DFT results

Within MS0, GaBiTe2 (R-3m, #166) is found to have a volume of the conventional unit cell (hexagonal axes, 12 atoms) of 358.3 Å³.
15R-ZnS was studied in HSE06 hybrid DFT, where its volume of the unit cell (hexagonal axes) equals 599.4 Å³, its number of atoms in the cell equals 30 and its volume per atom equals 19.98 Å³.
Ba2CaF6 (P-3, #147) was studied in r2SCAN+rVV10, where its volume of the conventional unit cell equals 145.0 Å³ and its number of formula units Z equals 1.
Within r2SCAN meta-GGA, Mg2SnGeO6 (C2/m, #12) is found to have a unit-cell volume of 199.8 Å³, a number of formula units Z of 2 and a volume per atom of 9.989 Å³.